According to DFT-r2SCAN, Mn2Co4GaSi (R-3m) has a bulk modulus of 218 GPa.
According to DFT-r2SCAN, Y3BO6 (Cmc2_1, no. 36) has a bulk modulus of 148 GPa.